Simulation summary

[r²SCAN] ZrRhCu2 (space group I-4m2): unscreened plasma energy of free electrons = 4.24 eV, least unscreened plasma energy over polarisations = 4.18 eV, lowest plasmon = 13.84 eV, sunlight absorbed by an opaque piece = 46 %, daylight through a 10 nm film = 15 %, width of hyperbolic range = 0.00 eV
[r²SCAN+SOC] monoclinic FeCoSi₂ (space group Cm, #8): orbital moments (spins along b, Co) = 0.010 μB